Computed values

[r²SCAN+rVV10 shifted to the HSE06 gap] C10H16Br2N2O2S (P-1): refractive index n at 40° from [010] (λ = 589 nm) = 1.74, refractive index at 589 nm for light polarized at 35° to a = 1.75, n (λ = 589 nm, E at 3° to c) = 1.85
[r2SCAN] NaEuS2 (R-3m): B0 = 42 GPa
[PBEsol] Cs2HfBr5I (I4mm), +1% biaxial strain in the (110) plane: V/N = 37 Å³/atom
[r²SCAN+rVV10] Ca3P (P21/m): electric field gradient Vzz at P = -2.81 ×10²¹ V/m²
[optPBE-vdW] BaPtAl3 (I4mm) (remark: without LO-TO splitting): highest phonon wavenumber at q = 0 (without LO–TO splitting) = 265 cm⁻¹
[r2SCAN] La4C2N5 (C2/m): lightness (L*) = 56, redness (a*) = 6, CIELAB b* = -2, CIELAB chroma C* = 6
[r²SCAN with HSE06 band edges] Zn3BeS4 (I-42m), S self-interstitial, in the growth that favours it most: E_f(q = +2, EF = E_VBM) = 1.66 eV, E_f(q = +1, EF = E_VBM) = 1.84 eV, E_f(q = 0, EF = E_VBM) = 2.54 eV, E_f(q = -1, EF = E_VBM) = 6.38 eV, E_f(q = -2, EF = E_VBM) = 9.43 eV
[r2SCAN] CuMgCr4Se8 (F-43m) (remark: metallic, and in good metals electrons carry most of the heat): Pugh's ductility index (B/G) = 3.27, longitudinal acoustic velocity = 4.46 km s⁻¹, transverse sound velocity = 2.08 km s⁻¹, mean sound speed = 2.34 km s⁻¹, Debye temperature = 253 K, minimum phonon thermal conductivity = 0.63 W m-1 K-1
[r2SCAN] MoIrPt2 (Pmm2): N(EF) = 0.67 per eV per atom
[HSE06] KCuS (Pnma): formation energy per atom = -0.9 eV/atom
[r²SCAN + spin-orbit coupling] C2H6Ag2N12 (C2/c): valence-band spin splitting Δv = 0.00 meV, VB spin-splitting coefficient α = 0.00 eV Å, spin-orbit-induced spin splitting in the conduction band = 0.00 meV, CB spin-splitting coefficient α = 0.00 eV Å
[r2SCAN] Zr8Ag (I4/mmm): electric field gradient Vzz at Ag = 8.07 ×10²¹ V/m², Ag quadrupolar asymmetry parameter ηQ = 0.00
[r2SCAN] KGdBeF6 (P21/m): number of 2p electrons per fluorine atom in filled states = 5.6, occupied F 2p band centre relative to the VBM = -1.59 eV
[r2SCAN] Au7GaSn2Sb2 (I4/mmm), Sb-121 Mossbauer data: Sb isomer shift δ (vs. InSb) = -2.61 mm/s, e²qQ for Sb = 3.01 mm/s, electric field gradient Vzz at Sb = -6.87 ×10²¹ V/m², Sb quadrupolar asymmetry parameter ηQ = 0.00
[HSE06 + spin-orbit coupling] Sn2SiF8 (C2/m), p-type transport: (S²σ/τ)_max at T = 300 K = 19 ×10¹⁰ W/(m K² s), (S²σ/τ)_max at T = 600 K = 23 ×10¹⁰ W/(m K² s), (S²σ/τ)_max at T = 900 K = 22 ×10¹⁰ W/(m K² s)
[r²SCAN+rVV10] Ba2GdAg5Se6 (C2/m): energy above the convex hull = 0.0 meV per atom, E_coh = 4.09 eV/atom, mass density = 6.75 g/cm³